Simulation summary

[HSE06] orthorhombic K3AgGe4 (space group Pmmn, No. 59): theoretical smallest direct band-gap energy E_g,dir = 1.72 eV
[HSE06] tetragonal BaYCuMnO5 (space group P4/nmm, No. 129): theoretical smallest direct band-gap energy E_g,dir = 1.82 eV, mass density = 6.20 g/cm3
[HSE06] monoclinic Hf2Br3Cl3 (space group Cm, No. 8): theoretical smallest direct band-gap energy E_g,dir = 1.41 eV
[HSE06] rhombohedral K4BeAs2 (space group R-3m, No. 166): theoretical smallest direct band-gap energy E_g,dir = 1.63 eV
[HSE06] trigonal Cu2PtBr6 (space group P-31m, No. 162): theoretical smallest direct band-gap energy E_g,dir = 1.03 eV
[HSE06] monoclinic Li4Ca3Si2N6 (space group C2/m, No. 12): theoretical smallest direct band-gap energy E_g,dir = 3.60 eV
[PBE] orthorhombic Na2ZnS2 (space group Ibam, No. 72): theoretical smallest direct band-gap energy E_g,dir = 2.36 eV
[HSE06] LuInF6 (space group R-3): theoretical smallest direct band-gap energy E_g,dir = 8.16 eV
[HSE06] monoclinic InTeI (space group P2_1/c, No. 14): theoretical smallest direct band-gap energy E_g,dir = 2.31 eV
[HSE06] 1T-GeS2 (space group P-3m1): theoretical smallest direct band-gap energy E_g,dir = 2.04 eV
[HSE06] monoclinic Y2WO6 (space group C2/c, No. 15): theoretical smallest direct band-gap energy E_g,dir = 4.14 eV
[HSE06] Tl3AsO4 (space group Imm2): theoretical smallest direct band-gap energy E_g,dir = 3.52 eV, mass density = 7.52 g/cm3, formation energy with respect to competing phases = 47 meV atom⁻¹